DFT results

crystal & symmetry & method & result \\
\hline
YCu3Ti4O12 & Im-3 & HSE06 & largest sphere-integrated Cu moment magnitude 0.56 Bohr magnetons \\
Na$_2$AgP$_2$O$_7$ & C2/c & HSE06 & largest sphere-integrated Ag moment magnitude 0.53 Bohr magnetons \\
CaAuF$_6$ & P$\bar{1}$ & HSE06 & largest sphere-integrated Au moment magnitude 0.40 Bohr magnetons; largest sphere-integrated F moment magnitude 0.21 Bohr magnetons \\
Cu$_2$Mg$_7$O$_9$ & P$\bar{1}$ & HSE06 & largest sphere-integrated Cu moment magnitude 0.74 Bohr magnetons \\